crystal & symmetry & theory & unit-cell volume [Å³] & number of formula units Z \\
\hline
cubic W3Sn & Pm-3n, #223 & rev-vdW-DF2 & 133.4 & 2 \\